Computed values

NbRhPdAu in I-4m2 / r2SCAN / interband ε2 (0.5 eV): 8.3 / interband ε2 (0.75 eV): 17 / interband ε2 (1 eV): 24 / interband ε2 (1.25 eV): 29 / interband ε2 (1.5 eV): 32 / interband ε2 (2 eV): 31
La2RuC4 in Ibam / r2SCAN / interband ε2 (0.5 eV): 17 / interband ε2 (0.75 eV): 24 / interband ε2 (1 eV): 20 / interband ε2 (1.25 eV): 15 / interband ε2 (1.5 eV): 13 / interband ε2 (2 eV): 13
ScTaRh2 in P4/mmm / r2SCAN / interband ε2 (3 eV): 12 / interband ε2 (5 eV): 13
Ca3Ag2Zn in P4/mmm / r2SCAN / interband ε2 (3 eV): 5.7 / interband ε2 (5 eV): 3.0
ScZn2Si2 in C2/m / r2SCAN / interband ε2 (3 eV): 19 / interband ε2 (5 eV): 10
Pd4Zn5Al in C2/m / r2SCAN / interband ε2 (0.5 eV): 84 / interband ε2 (0.75 eV): 47 / interband ε2 (1 eV): 25 / interband ε2 (1.25 eV): 11 / interband ε2 (1.5 eV): 5.8 / interband ε2 (2 eV): 3.1
Mg3CuAu2 in Cmmm / r2SCAN / interband ε2 (3 eV): 3.4 / interband ε2 (5 eV): 3.1
La3RhAl3Si2 in P-62m / r2SCAN / interband ε2 (0.5 eV): 7.6 / interband ε2 (0.75 eV): 19 / interband ε2 (1 eV): 21 / interband ε2 (1.25 eV): 19 / interband ε2 (1.5 eV): 26 / interband ε2 (2 eV): 25
Pd2Zn5 in C2/c / r2SCAN / interband ε2 (3 eV): 11 / interband ε2 (5 eV): 6.1
TbRhSn in P-62m / r2SCAN / interband ε2 (0.5 eV): 36 / interband ε2 (0.75 eV): 17 / interband ε2 (1 eV): 18 / interband ε2 (1.25 eV): 16 / interband ε2 (1.5 eV): 20 / interband ε2 (2 eV): 18
BaCu2Ga3 in P6/mmm / r2SCAN / interband ε2 (0.5 eV): 22 / interband ε2 (0.75 eV): 22 / interband ε2 (1 eV): 39 / interband ε2 (1.25 eV): 47 / interband ε2 (1.5 eV): 31 / interband ε2 (2 eV): 18
Y5Pd2Te2 in Cmce / r2SCAN+rVV10 / interband ε2 (3 eV): 8.4 / interband ε2 (5 eV): 8.2
V4Mn5Al in P4/mmm / r2SCAN / interband ε2 (0.5 eV): 44 / interband ε2 (0.75 eV): 28 / interband ε2 (1 eV): 19 / interband ε2 (1.25 eV): 18 / interband ε2 (1.5 eV): 25 / interband ε2 (2 eV): 17
SrPd2InGe in P4/nmm / r2SCAN / interband ε2 (3 eV): 5.9 / interband ε2 (5 eV): 6.0
TiCuGaAl in Pmmm / r2SCAN / interband ε2 (3 eV): 12 / interband ε2 (5 eV): 14
Y6Rh2AuTe3 in C2/m / r2SCAN+rVV10 / interband ε2 (3 eV): 12 / interband ε2 (5 eV): 11
Ba5Au6 in Cmmm / r2SCAN / interband ε2 (0.5 eV): 31 / interband ε2 (0.75 eV): 18 / interband ε2 (1 eV): 16 / interband ε2 (1.25 eV): 15 / interband ε2 (1.5 eV): 18 / interband ε2 (2 eV): 8.0
MgIr4Ga3 in R-3m / r2SCAN / interband ε2 (0.5 eV): 22 / interband ε2 (0.75 eV): 19 / interband ε2 (1 eV): 16 / interband ε2 (1.25 eV): 18 / interband ε2 (1.5 eV): 18 / interband ε2 (2 eV): 16
V6AlGe in Pm-3 / r2SCAN / interband ε2 (3 eV): 20 / interband ε2 (5 eV): 9.9
La5BiS4 in C2/m / r2SCAN+rVV10 / interband ε2 (3 eV): 4.8 / interband ε2 (5 eV): 5.5
TbIrIn in P-62m / r2SCAN / interband ε2 (3 eV): 18 / interband ε2 (5 eV): 8.6
Y3MgIn3Te8 in R-3m / r2SCAN+rVV10 / interband ε2 (0.5 eV): 4.1 / interband ε2 (0.75 eV): 2.8 / interband ε2 (1 eV): 4.5 / interband ε2 (1.25 eV): 5.4 / interband ε2 (1.5 eV): 3.9 / interband ε2 (2 eV): 4.7
CuAuAl4 in P4/mmm / r2SCAN / interband ε2 (0.5 eV): 60 / interband ε2 (0.75 eV): 44 / interband ε2 (1 eV): 18 / interband ε2 (1.25 eV): 7.6 / interband ε2 (1.5 eV): 4.5 / interband ε2 (2 eV): 4.5
ordered Mg0.625Hg0.375 in P6_3/mcm / r2SCAN / interband ε2 (0.5 eV): 137 / interband ε2 (0.75 eV): 122 / interband ε2 (1 eV): 59 / interband ε2 (1.25 eV): 39 / interband ε2 (1.5 eV): 30 / interband ε2 (2 eV): 20
AgZn3Al3 in P6_3/m / r2SCAN / interband ε2 (3 eV): 7.4 / interband ε2 (5 eV): 1.7
BaMgGe2 in Pnma / r2SCAN / interband ε2 (0.5 eV): 28 / interband ε2 (0.75 eV): 21 / interband ε2 (1 eV): 17 / interband ε2 (1.25 eV): 13 / interband ε2 (1.5 eV): 15 / interband ε2 (2 eV): 13
InTiS2 in P3m1 / r2SCAN+rVV10 / interband ε2 (0.5 eV): 20 / interband ε2 (0.75 eV): 26 / interband ε2 (1 eV): 28 / interband ε2 (1.25 eV): 15 / interband ε2 (1.5 eV): 11 / interband ε2 (2 eV): 11
Sr2Pd2Au in Immm / r2SCAN / interband ε2 (0.5 eV): 18 / interband ε2 (0.75 eV): 20 / interband ε2 (1 eV): 25 / interband ε2 (1.25 eV): 21 / interband ε2 (1.5 eV): 13 / interband ε2 (2 eV): 11
V6BP2 in P-62m / r2SCAN / interband ε2 (3 eV): 23 / interband ε2 (5 eV): 9.6
Ti2WB6 in P6/mmm / r2SCAN / interband ε2 (3 eV): 12 / interband ε2 (5 eV): 8.7
LiAu5 in Cmmm / r2SCAN / interband ε2 (0.5 eV): 90 / interband ε2 (0.75 eV): 47 / interband ε2 (1 eV): 27 / interband ε2 (1.25 eV): 18 / interband ε2 (1.5 eV): 13 / interband ε2 (2 eV): 6.2
Sc5Rh6Al in Immm / r2SCAN / interband ε2 (3 eV): 7.7 / interband ε2 (5 eV): 15